- rhombohedral Zn2PbGeO6 (R3): PBEsol unit cell volume (hexagonal axes, Z = 3) 329.2 Å³
- Nb2ZnC (P63/mmc): r²SCAN conventional cell volume (Z = 2) 116.2 Å³, volume per atom 14.52 Å³
- Pb5Sn5Se9S (Cm): vdW-DF3-opt2 cell volume 1102 Å³, number of atoms in the cell 40
- tetragonal Ti3Cu4Sn4 (P-42m): r²SCAN volume of the unit cell (Z = 3) 639.2 Å³
- cubic LiH (Fm-3m): PBEsol conventional cell volume (Z = 4) 63.09 Å³
- Nb3CrC4 (Pm-3m): PBEsol cell volume 84.44 Å³, number of formula units Z 1, volume per atom 10.56 Å³
- hexagonal Pt6HgIn5 (P-62m): r²SCAN+rVV10 unit cell volume (Z = 1) 241.3 Å³
- RhCo (R-3m): PBE unit cell volume (hexagonal axes, Z = 3) 77.34 Å³, volume per atom 12.89 Å³
- tetragonal CaTa2O6 (P4/mmm): LDA cell volume 117.6 Å³, number of formula units Z 1, volume per atom 13.07 Å³
- tetragonal YTaGe (P4/nmm): r²SCAN cell volume 126.4 Å³, number of atoms in the cell 6
- rhombohedral Zn2SeTe (R3m): PBE+D4 volume of the unit cell (hexagonal axes) 304.8 Å³, number of formula units Z 3, volume per atom 25.40 Å³
- tetragonal HfTaC2 (P4/nmm): r²SCAN unit cell volume 93.90 Å³, number of formula units Z 2